DFT results

| Crystal | Symmetry | Case | Functional | Remark | Result |
|---|---|---|---|---|---|
| HfFeSb | P63mc | - | DFT-PBEsol | - | net moment 0.30 μB/atom |
| amorphous Sb60Te40 | - | - | r2SCAN with HSE06's shift | a learned potential made the glass | refractive index at 1550 nm 5.549 |
| Ag2BeSnS4 | I-4 | Vac_S defect | DFT-HSE06 | - | transition level above valence band (+2/0) 0.42 eV; transition level below conduction band (+2/0) 1.65 eV |
| Ba5Ge3 | P4/ncc | - | DFT-r2SCAN | - | electrons per atom (filled shells, Ba 5p) 6.0; band centre from the Fermi level (filled shells, Ba 5p) -14.18 eV; electrons per atom (filled shells, Ge 4s) 1.7; band centre from the Fermi level (filled shells, Ge 4s) -7.43 eV; electrons per atom (filled shells, Ge 4p) 4.1; band centre from the Fermi level (filled shells, Ge 4p) -1.25 eV |
| Fe3(P2O7)2 | P21/c | - | r2SCAN+U | - | electron density of states mass 23 m_e; effective density of conduction states at 300 K 2.8e+21 per cm³; distance to the next conduction band of its spin 0.00 eV; hole density of states mass 25 m_e; effective density of valence states at 300 K 3.1e+21 per cm³; distance to the next valence band of its spin 0.00 eV |
| Sr4Nb2O9 | P63/m | Vac_Sr defect, site 4f at 1/3 2/3 0.14 | r2SCAN with HSE06 band edges | further charges may be stable | zero phonon line (electron capture at charge -1) 3.66 eV; mean phonon energy (electron capture at charge -1) 56 meV; lower bound on the Huang Rhys factor (electron capture at charge -1) 23.7; classical barrier to nonradiative capture (electron capture at charge -1) 1.04 eV; emission peak if radiative (electron capture at charge -1) 2.34 eV |
| PdAl5 | I4/mcm | - | DFT-r2SCAN | - | width of hyperbolic range 0.00 eV; mean interband ε2 from 800 to 2500 nm 54 |
| Zr3Pd | Cmcm | - | DFT-r2SCAN | metallic, and in good metals electrons carry most of the heat | bulk over shear modulus 3.46; longitudinal sound speed 4.48 km/s; transverse sound speed 2.04 km/s; mean sound speed 2.30 km/s; Debye temperature 248 K; minimum lattice thermal conductivity 0.62 W/(m K) |
| C2H10N2Nd2O16S4 | P-1 | - | DFT-HSE06 | 4f levels left out | calculated least direct gap 7.70 eV |
| Sc2TiRuAl2 | I4mm | - | DFT-r2SCAN | - | density 4.710 g/cm³; mean distance to the nearest neighbour 2.763 Å; lattice constant a 4.584 Å; lattice constant c 19.65 Å; mean distance from Sc to its 14 nearest neighbours 3.011 Å; mean distance from Ti to its 14 nearest neighbours 2.993 Å |
| BaAl2Ti2O8 | P-3 | - | DFT-r2SCAN | - | bulk modulus 77 GPa |
| Sc2TiGa | P4/mmm | - | DFT-r2SCAN | - | energy of formation -0.29 eV/atom |
| Pd4Ag3Bi | I4/mmm | - | DFT-r2SCAN | elastically unstable | elastic constant (C11) 211 GPa; elastic constant (C12) 58.7 GPa; elastic constant (C13) 111 GPa; elastic constant (C33) 173 GPa; elastic constant (C44) 51.1 GPa; elastic constant (C66) -5.9 GPa |
| Fr3VCl6·4H2O | Immm | - | r2SCAN+U | - | energy above hull 0.0 meV/atom; density 3.55 g/cm³; formation energy with spin-orbit coupling -1.517 eV/atom |
| Na3Cu(NO3)(P2O7)·3H2O | P21/m | - | DFT-r2SCAN | - | electron density of states mass 21 m_e; effective density of conduction states at 300 K 2.5e+21 per cm³; distance to the next conduction band of its spin 1.24 eV; hole mass 24 m_e; hole density of states mass 11 m_e; effective density of valence states at 300 K 9.5e+20 per cm³ |
| C17H8Br2F4O2 | P-1 | - | r2SCAN+rVV10 | - | volume 11.3 Å³/atom |
| Mg2Si | Fm-3m | W substituting for Mg, 1 in 32 | r2SCAN+rVV10 | doubtful: the moment doesn't fit the electron count, so bands are partly filled on this k-mesh | net spin moment of the cell 3.778 μB; largest spin moment on one atom 1.609 μB |
| R-3c Ga2O3(01-12) on P-43m Cu3TaS4(110) | - | - | r2SCAN+rVV10 | - | work of separation 0.673 J/m²; shortest distance across 1.91 Å; interface dipole -0.983 eV |
| Ni2RhB | Cmcm | - | DFT-r2SCAN | - | shear modulus 82 GPa; Young's modulus 221 GPa |
| BaAu3Ga | P4/nmm | - | DFT-r2SCAN | - | unscreened plasma energy of free electrons 3.73 eV; least unscreened plasma energy over polarisations 3.18 eV; lowest plasmon 10.28 eV; plasmonic quality −ε1/ε2 at 633 nm 0.04; sunlight absorbed by an opaque piece 41 %; daylight through a 10 nm film 33 % |
| CuNiP2O7 | C2 | - | r2SCAN+U | - | hole mass (along a) 5.4 m_e; hole mass (along b) 5.8 m_e |
| Bi14MoO24 | P1 | - | DFT-r2SCAN | - | electronic permittivity 5.18; ionic permittivity 20.8; refractive index 2.28; birefringence 0.022; reflectance below the gap 0.152; electronic polarisability 92.5 Å³ per formula unit |
| beta-Ga2O3 | C2/m | S on O's site next to Zn on Ga's site | DFT-HSE06 | S_O–Zn_Ga(+5) can rearrange into a lower defect; S_O–Zn_Ga(+5) has rearranged away from the named sites; S_O–Zn_Ga(+5) may not be converged; the host may rearrange around S_O–Zn_Ga(+5); S_O(+4) may not be converged; the host may rearrange around S_O(+4) | binding energy (positive if they attract) (S_O(+4) + Zn_Ga(+1) → S_O–Zn_Ga(+5)) 3.42 eV |
| Hf2Zr6Co3Au | C222 | - | DFT-r2SCAN | - | net moment 0.00 μB/atom |
| stannite CuZn2GaSe4 | - | - | strained cells' stresses (r2SCAN) | - | longitudinal modulus, as AMSET was given it 109 GPa |
| Ti3NiGa2C | Fd-3m | - | DFT-r2SCAN | - | states at the Fermi level per eV per atom of its element (Ti 3d) 1.31; states at the Fermi level per eV per atom of its element (Ni 3d) 0.42; states at the Fermi level per eV per atom of its element (Ga 4s) 0.015; states at the Fermi level per eV per atom of its element (Ga 4p) 0.29; states at the Fermi level per eV per atom of its element (C 2p) 0.048 |
| BaGeO2(OH)2 | Cc | - | r2SCAN + SOC | - | valence spin splitting 8 meV; conduction spin splitting 0.00 meV |
| Ho2Te5 | Cmcm | - | r2SCAN+rVV10 | - | states at the Fermi level per eV per atom of its element (Ho 5d) 0.039; states at the Fermi level per eV per atom of its element (Te 5s) 0.014; states at the Fermi level per eV per atom of its element (Te 5p) 0.18 |
| Na5CmO4 | Immm | - | DFT-r2SCAN | - | energy above hull 45 meV/atom; cohesive energy 3.94 eV/atom; density 4.76 g/cm³; net moment 0.00 μB per formula unit; formation energy with spin-orbit coupling -1.884 eV/atom |
| Bi2O2(SO3) | P1 | - | r2SCAN + SOC | - | undoped Seebeck coefficient (900 K) -45 μV/K |
| La3InSi | Fmm2 | - | DFT-r2SCAN | - | states at the Fermi level 0.59 per eV per atom |
| Sr2ScPt3Ge4 | P-4m2 | - | DFT-r2SCAN | - | nearest neighbours (Pt–Ge) 2.52 Å; nearest neighbours (Sc–Ge) 2.70 Å; nearest neighbours (Sr–Ge) 3.31 Å |